Computed values

In5 Sn1 Zr6 (Immm)
functional: DFT-r2SCAN
Re(ε) at 633 nm: 2.1
imaginary part of the dielectric function at 633 nm: 17

Ni3 Pt1 (Cmmm)
functional: DFT-r2SCAN
volumetric mass density: 13 g/cm³

BaInBrCl2 (P21/m)
functional: r2SCAN+rVV10 shifted to the HSE06 gap
refractive index for 589 nm light polarised parallel to the b-axis: 2.01
refractive index n for 589 nm light polarised at 24° to the c axis: 2.01
principal refractive index at 589 nm (28° from a): 2.05

O3 Pu1 V1 (P$\bar{1}$)
functional: r2SCAN+U
electron effective mass along the c axis: 4.3 m0

Ag1 Ca2 Ge2 (P4/mbm)
functional: DFT-r2SCAN
CIELAB lightness L*: 74
a* value: 1
b* value: 6
C*: 6

Np2 O9 Rb3 Sr1 (P3m1)
functional: r2SCAN+U
total spin magnetization with SOC: 0.94 μB per formula unit

Cs2 Pt1 S1 Se1 (Imm2)
functional: vdW-DF
calculated largest gap near E$_{F}$: 1.178 eV
calculated HOMO-LUMO gap: 1.178 eV

Nb1 Ta6 Ti1 (Amm2)
functional: DFT-r2SCAN
slope of ln(magnetic moment) vs. ln(volume): 13.5
incompressibility K: 174 GPa